Calculations on NpSn₃ [Pm3̄m, No. 221] with r2SCAN yield a heat of formation of -0.34 eV/atom.